Simulation summary

interface between ScIr and 6H-SiC(0001); r2SCAN with HSE06 band edges (remark: this method failed its lab check); electron barrier 0.86 eV; hole barrier 2.05 eV
C5H6O2 [P212121]; r2SCAN+rVV10 shifted to the HSE06 gap; refractive index at 589 nm (along a) 1.68; refractive index at 589 nm (along b) 1.91; refractive index at 589 nm (along c) 1.75
Hg5CrO6 [C2/c]; r2SCAN+U; mean electron effective mass 0.41 electron masses
NiCoCr4S8 [F-43m]; r²SCAN; bulk over shear modulus 2.22; longitudinal sound speed 6.02 km/s; transverse sound speed 3.19 km/s; mean sound speed 3.57 km/s; Debye temperature 411 K; minimum lattice thermal conductivity 1.0 W/(m K)
Cs2Cd2Te3 [P41212]; r2SCAN+rVV10; formation energy -0.89 eV per atom
double perovskite Ba2ErRuO6, 600 K; r²SCAN; cubic forces at classical thermal displacements percent of harmonic 22; four phonon percent of heat carrying phonons scattering 22; tunnelling percent of conductivity 11
Sr3HfAl2O9 [P-3m1], Ga-for-Al substitution (Ga_Al), dopant: Ga, 25%; rev-vdW-DF2; density of states within about 0.4 eV of the Fermi level 0.606 states/eV per atom
Zr6Co16Si7 [Fm-3m]; r²SCAN; net magnetic moment 0.00 μB per atom
NiIrO4 [P2/c], double counting: following, bands: r2scan, kelvin: 600; r2SCAN+DMFT at 600 K; magnetic ions' share of the states at the poorer edge of the gap by DMFT, taken as 0 if there is no gap or a wide band sets it 0.00 %
Ta2C(0001) (P-3m1) with an IrSi(010) (Pnma) overlayer; r2SCAN+rVV10; work of separation 5.32 J/m²; shortest distance across 2.57 Å; contact potential -0.0909 eV
a-GeTeS (atomic ratio Ge:Te:S = 20:58:22); r2SCAN+rVV10 (remark: a learned potential made the glass; its conductivities tend to be high); Cahill-Pohl minimum thermal conductivity at 300 K 0.26 W/(m K); Cahill-Pohl minimum thermal conductivity at high temperature 0.26 W/(m K); longitudinal speed of sound 2.30 km/s; transverse speed of sound 1.28 km/s
1T-HfS2 [P-3m1], H interstitial (H_i); HSE06; transition level above valence band (+1/-1) 1.73 eV; transition level below conduction band (+1/-1) 0.13 eV
Li4Ni3Cr3Te2O16 [Cm]; r2SCAN+U; electrons per atom (filled shells, Te 5p) 1.3; band centre from the Fermi level (filled shells, Te 5p) -7.03 eV; electrons per atom (filled shells, O 2p) 5.1; band centre from the Fermi level (filled shells, O 2p) -4.01 eV
AsOF [P21]; r2SCAN+rVV10; bulk modulus 13 GPa
Sm2Co15Ga2 [R-3m]; r²SCAN; bulk modulus 157 GPa
CuAlGeS4 [I-4], Si-for-Al substitution (Si_Al); HSE06 (remark: further charges may be stable); transition level above valence band (+1/-1) 2.30 eV; transition level below conduction band (+1/-1) 0.67 eV; transition level above valence band (-1/-2) 2.89 eV; transition level below conduction band (-1/-2) 0.09 eV; transition level above valence band (-2/-3) 2.89 eV; transition level below conduction band (-2/-3) 0.08 eV
C6H8I4N4Pb [C2/c]; r2SCAN+rVV10; energy above hull 148 meV/atom; cohesive energy 4.26 eV/atom; density 3.61 g/cm³; formation energy with spin-orbit coupling -0.199 eV/atom
CdGeN2 [I-42d], Ge-site vacancy (V_Ge); HSE06 (remark: further charges may be stable); transition level above valence band (+4/+2) 0.60 eV; transition level below conduction band (+4/+2) 1.43 eV; transition level above valence band (+2/+1) 1.47 eV; transition level below conduction band (+2/+1) 0.55 eV; transition level above valence band (+1/0) 1.92 eV; transition level below conduction band (+1/0) 0.10 eV
Zr3Ag5(110) surface [P4/mmm], slab thickness = 9.4 Å; r²SCAN; mean distance to the nearest neighbour 2.867 Å; distance between the film's outermost nuclei 7.249 Å; shortest distance between two atoms 2.818 Å
Ba2RhPt3Ge4 [P-4m2]; r²SCAN; volume 20.7 Å³ per atom
MoAlO2 [R-3m], at 8 GPa; r²SCAN; lattice constant a 2.749 Å; lattice constant c 19.47 Å; density 6.057 g/cm³; mean distance to the nearest neighbour 1.926 Å; shortest distance from Al to its first shell of neighbours 1.867 Å; longest distance from Al to its first shell of neighbours 1.867 Å
Co2NbV [P4/mmm]; SOGGA; volume 12.3 Å³ per atom
CuTeSe [P213]; HSEsol; calculated band gap 0.00 eV [lab value: CuTeSe (phase not stated): band gap 0 eV (a metal, no gap)]
Sc2GeS4 [C2/m]; r²SCAN; formation energy -1.57 eV per atom